First-principles data

MgAg₄CaO₄ in C222₁, No. 20
functional: a learned potential, harmonic, at constant volume, without any electrons' part, on a structure that the potential relaxed and DFT didn't
lattice specific heat Cv at 298 K (harmonic phonons, ML potential): 209 J/(mol K)

AlGa₂N₃ in Cmc2₁, No. 36
functional: a learned potential, harmonic, at constant volume, on a structure that the potential relaxed and DFT didn't
lattice specific heat Cv at 298 K (harmonic phonons, ML potential): 98.4 J/(mol K)

SrZr2VN5 in Pnma
functional: PET-MAD, harmonic, at constant volume, on a structure that the potential relaxed and DFT didn't
lattice specific heat Cv at 298 K (harmonic phonons, ML potential): 170.1 J/(mol K)

ScC3Bi4 in P3
functional: PET-MAD, harmonic, at constant volume, on a structure that the potential relaxed and DFT didn't
lattice specific heat Cv at 298 K (harmonic phonons, ML potential): 148.8 J/(mol K)

ZrMnPbO₅ in R3̄, No. 148
functional: PET-OMat, harmonic, at constant volume, on a structure that the potential relaxed and DFT didn't
lattice specific heat Cv at 298 K (harmonic phonons, ML potential): 160.0 J/(mol K)

GaAu₂Si₂ in P2₁/m, No. 11
functional: PET-MAD, harmonic, at constant volume, on a structure that the potential relaxed and DFT didn't
lattice specific heat Cv at 298 K (harmonic phonons, ML potential): 112.5 J/(mol K)

NiCu4P2 in Cmcm
functional: PET-MAD, harmonic, at constant volume, on a structure that the potential relaxed and DFT didn't
lattice specific heat Cv at 298 K (harmonic phonons, ML potential): 161.7 J/(mol K)

Sc₂Sr₂BaO₅I₂ in I4/mmm, No. 139
functional: a learned potential, harmonic, at constant volume, without any electrons' part, on a structure that the potential relaxed and DFT didn't
lattice specific heat Cv at 298 K (harmonic phonons, ML potential): 257 J/(mol K)

Cu2HgRuSe4 in P21
functional: PET-MAD, harmonic, at constant volume, on a structure that the potential relaxed and DFT didn't
lattice specific heat Cv at 298 K (harmonic phonons, ML potential): 190.4 J/(mol K)

Y7ZnIn8Te16 in R-3m, element: Zn
functional: a learned potential, harmonic, at constant volume, without any electrons' part, on a structure that the potential relaxed and DFT didn't
lattice specific heat Cv at 298 K (harmonic phonons, ML potential): 784 J/(mol K)

V₄Ba₆SeS₁₅ in R3c, No. 161
functional: a learned potential, harmonic, at constant volume, without any electrons' part, on a structure that the potential relaxed and DFT didn't
lattice specific heat Cv at 298 K (harmonic phonons, ML potential): 585 J/(mol K)

Ti₂CN₄ in P3̄m1, No. 164
functional: PET-MAD, harmonic, at constant volume, on a structure that the potential relaxed and DFT didn't
lattice specific heat Cv at 298 K (harmonic phonons, ML potential): 114.8 J/(mol K)